Compound	Space group	Method	Remark	ΔEf [eV per atom]
PtSn₂S₅Se	P3m1	r²SCAN+D3(BJ)	-	-0.55
Ba₂SiOSe₃	P2₁/m	HSE06 hybrid DFT	-	-1.95
MnCoAs	Pnma	r2SCAN meta-GGA	-	-0.29
RbKPb2Cl6	Amm2	r²SCAN+rVV10	-	-1.75
LuMn₆Ge₆	P6/mmm	r2SCAN meta-GGA	-	-0.29
Hf₃N₄	Pnma	r2SCAN meta-GGA	-	-1.87
Ta3MoSiP3	Amm2	WC	doubtful: it includes the strain energy of another functional's geometry	-0.77
HfTaMoRu	P4mm	DFT (PBEsol)	-	-0.36
C₁₃H₁₃F₂IN₂	P1̄	r²SCAN+rVV10	-	-0.15
NbIr₄Al₃	P4/mmm	r2SCAN meta-GGA	-	-0.97
Mn₄Ti₃Ge₅O₂₀	P1̄	r²SCAN+U	-	-2.33
Ba₂Hf₆N₉	P3̄1m	r2SCAN meta-GGA	-	-1.75
Cr₇Ir	P4/mmm	SevenNet-0 (machine-learned potential)	-	-0.09
GeOF₂	Pna2₁	HSE06 hybrid DFT	-	-2.18
Cs₄HgGa₂GeTe₈	Cc	r2SCAN meta-GGA	-	-0.78
HfMnGe	P6̄2m	r2SCAN meta-GGA	-	-0.63